First-principles data

At the DFT (PBEsol) level, tetragonal WRuN [P4/nmm] shows an E_f of -0.1 eV per atom. According to DFT (r2SCAN), tetragonal Zn2Pt3RuMn2 [P4/mmm] has an E_f of -0.5 eV per atom.